Mn2F7 (P-1) | r2SCAN+U+rVV10 | elastic constant C44 11.5 GPa | elastic constant C55 13.8 GPa | elastic constant C66 6.2 GPa | elastic constant C14 -2.1 GPa | elastic constant C15 7.3 GPa | elastic constant C16 4.4 GPa
Mg3B6C8 (C2221) | DFT-r2SCAN | total magnetic moment per atom 0.0 μB/atom
LaScGa2Al2 (P-3m1) | DFT-r2SCAN | unscreened Drude plasma energy 3.64 eV | minimum unscreened ħω_p over polarizations 3.56 eV | lowest plasmon frequency 13.82 eV | Q_LSP (−ε′/ε″) at 633 nm 0.07 | percentage of solar radiation absorbed by an opaque slab 42 % | daylight transmission at 10 nm thickness 22 %
LaCoAuGa2 (P4/nmm) | rVV10 (remark: without LO-TO splitting) | maximum zone-center phonon frequency (no LO-TO splitting) 238 cm-1